First-principles data

DFT (r2SCAN) run on BaRh₂Ge₄S₆ [Pbca] finished: vibrational entropy S_vib at T = 50 K = 29 J/(mol K), vibrational entropy S_vib at T = 100 K = 105 J/(mol K), vibrational entropy S_vib at T = 200 K = 256 J/(mol K), vibrational entropy S_vib at T = 298 K = 367 J/(mol K), vibrational entropy S_vib at T = 600 K = 581 J/(mol K), vibrational entropy S_vib at T = 1000 K = 744 J/(mol K)
PET-MAD, harmonic, on a structure that the potential relaxed and DFT didn't run on La₅Ni₂As [P2₁/c] finished: edge ratio ν_high/ν_low of the lowest-lying vibrational band gap predicted by an ML potential (1 for a gapless spectrum) = 1, MLIP zero-point energy E_ZPE = 16.1 meV atom⁻¹, vibrational entropy at 298 K from a machine-learning potential = 392.8 J/(mol K)
DFT (r2SCAN) run on Ni₃RuSi₂ [Pmc2₁] finished: formation energy relative to the convex hull = 0.0 meV atom⁻¹, cohesive energy per atom = 5.47 eV atom⁻¹, total density of states (TDOS) at E_F = 0.35 per eV per atom, band value of the electronic specific heat coefficient = 4.98 mJ/(mol K²), density ρ = 8.07 g/cc
DFT (r2SCAN) run on NaBiRhO4 [Imma] finished: formation energy relative to the convex hull = 97 meV atom⁻¹, cohesive energy per atom = 4.07 eV atom⁻¹, total density of states (TDOS) at E_F = 0.27 per eV per atom, band value of the electronic specific heat coefficient = 4.48 mJ/(mol K²), density ρ = 6.65 g/cc, heat of formation with spin-orbit effects included = -1.124 eV atom⁻¹
DFT (r2SCAN) run on Ba₂Pt₄SnAs₃ [P4̄m2] finished: formation energy relative to the convex hull = 123 meV atom⁻¹, cohesive energy per atom = 4.67 eV atom⁻¹, total density of states (TDOS) at E_F = 0.57 per eV per atom, band value of the electronic specific heat coefficient = 13.4 mJ/(mol K²), density ρ = 10.64 g/cc, heat of formation with spin-orbit effects included = -0.779 eV atom⁻¹
r2SCAN+rVV10 run on glassy Si₂₅.₉Mg₁₀.₉Ca₃.₆O₄₅.₈N₁₃.₇ (remark: a learned potential made the glass) finished: S_vib at T = 300 K = 1.71 k_B per atom, phonon zero-point energy = 95.8 meV atom⁻¹
r2SCAN+rVV10 run on Sr3SnN [Pm-3m] finished: formation energy relative to the convex hull = 10 meV atom⁻¹, cohesive energy per atom = 3.64 eV atom⁻¹, total density of states (TDOS) at E_F = 0.76 per eV per atom, band value of the electronic specific heat coefficient = 8.90 mJ/(mol K²), density ρ = 4.64 g/cc, heat of formation with spin-orbit effects included = -0.821 eV atom⁻¹
PBEsol+DMFT run on TiVCo₂P₂ [P4̄m2] finished: electronic specific heat coefficient = 31.356 mJ/(mol K²)
PBEsol+DMFT run on RhPdO₂ [R3̄m] (remark: doubtful: the k-mesh, or the interpolation on it, may be too coarse) finished: electronic specific heat coefficient = 1.824 mJ/(mol K²)
PBEsol+DMFT run on VNi7Ge2 [I4/mmm] finished: electronic specific heat coefficient = 13.23 mJ/(mol K²)
r2SCAN+U run on Ag₃FeCl₂F₆ [C2/m] finished: formation energy relative to the convex hull = 57 meV atom⁻¹, total density of states (TDOS) at E_F = 0.20 per eV per atom, band value of the electronic specific heat coefficient = 5.6 mJ/(mol K²), density ρ = 4.85 g/cc
DFT (r2SCAN) run on Sr₃Rh₂Ga₉ [Immm] finished: formation energy relative to the convex hull = 77 meV atom⁻¹, cohesive energy per atom = 3.53 eV atom⁻¹, total density of states (TDOS) at E_F = 0.33 per eV per atom, band value of the electronic specific heat coefficient = 10.8 mJ/(mol K²), density ρ = 6.41 g/cc
DFT (r2SCAN) run on Ti2Cr4Ga3C3 [C2/c] finished: formation energy relative to the convex hull = 6 meV atom⁻¹, cohesive energy per atom = 4.95 eV atom⁻¹, total density of states (TDOS) at E_F = 0.40 per eV per atom, band value of the electronic specific heat coefficient = 11.3 mJ/(mol K²), density ρ = 6.33 g/cc
DFT (r2SCAN) run on Ca₂PdF₆ [Cmce] finished: C_V,m at 50 K = 29.7 J/(mol K), C_V,m at 100 K = 92.7 J/(mol K), C_V,m at 200 K = 165.6 J/(mol K), C_V,m at 298 K = 193.5 J/(mol K), C_V,m at 600 K = 216.0 J/(mol K), C_V,m at 1000 K = 221.4 J/(mol K)
DFT (r2SCAN) run on Sc₆NiRh₅ [Immm] finished: formation energy relative to the convex hull = 12 meV atom⁻¹, cohesive energy per atom = 5.63 eV atom⁻¹, total density of states (TDOS) at E_F = 0.50 per eV per atom, band value of the electronic specific heat coefficient = 14.0 mJ/(mol K²), density ρ = 7.11 g/cc
PBEsol+DMFT run on La₂Pd₂Au₃ [C2/m], -1.5% biaxial strain parallel to (010) finished: electronic specific heat coefficient = 7.028 mJ/(mol K²)
DFT (r2SCAN) run on RuRh₅Pt₆ [Immm] finished: formation energy relative to the convex hull = 21 meV atom⁻¹, cohesive energy per atom = 5.64 eV atom⁻¹, total density of states (TDOS) at E_F = 1.32 per eV per atom, band value of the electronic specific heat coefficient = 37.2 mJ/(mol K²), density ρ = 17.02 g/cc, heat of formation with spin-orbit effects included = -0.016 eV atom⁻¹
PBEsol+DMFT run on Ni2ZnSn2Pb2 [Cm] finished: electronic specific heat coefficient = 7.301 mJ/(mol K²)
r2SCAN+rVV10 run on CuSbSe₂ [R3m] finished: formation energy relative to the convex hull = 131 meV atom⁻¹, cohesive energy per atom = 3.20 eV atom⁻¹, total density of states (TDOS) at E_F = 0.26 per eV per atom, band value of the electronic specific heat coefficient = 2.48 mJ/(mol K²), density ρ = 6.11 g/cc, heat of formation with spin-orbit effects included = -0.111 eV atom⁻¹ [experiment: CuSbSe2 (Pnma): formation enthalpy -98.5 kJ/mol (298 K, EMF)]
PBEsol+DMFT run on VPt₃ [P6₃/mmc] finished: electronic specific heat coefficient = 22.980 mJ/(mol K²)
DFT (r2SCAN) run on CaAg₅In₇ [Imm2] finished: formation energy relative to the convex hull = 20 meV atom⁻¹, cohesive energy per atom = 2.73 eV atom⁻¹, total density of states (TDOS) at E_F = 0.29 per eV per atom, band value of the electronic specific heat coefficient = 9.0 mJ/(mol K²), density ρ = 8.08 g/cc
DFT (r2SCAN) run on ScNiPtCu [Pmmm] finished: formation energy relative to the convex hull = 12 meV atom⁻¹, cohesive energy per atom = 5.22 eV atom⁻¹, total density of states (TDOS) at E_F = 0.25 per eV per atom, band value of the electronic specific heat coefficient = 2.32 mJ/(mol K²), density ρ = 10.78 g/cc, heat of formation with spin-orbit effects included = -0.648 eV atom⁻¹
PBEsol+DMFT run on Nb₂Mo₃ [R3̄m], P = 6 GPa finished: electronic specific heat coefficient = 7.150 mJ/(mol K²) [experiment: Nb0.4Mo0.6 (alloy, bcc, Im-3m) at ambient pressure: Sommerfeld coefficient 1.62 mJ/(mol K²)]
DFT (r2SCAN) run on MgZrPtCu [F4̄3m] finished: formation energy relative to the convex hull = 27 meV atom⁻¹, cohesive energy per atom = 4.89 eV atom⁻¹, total density of states (TDOS) at E_F = 0.61 per eV per atom, band value of the electronic specific heat coefficient = 5.80 mJ/(mol K²), density ρ = 9.30 g/cc, heat of formation with spin-orbit effects included = -0.637 eV atom⁻¹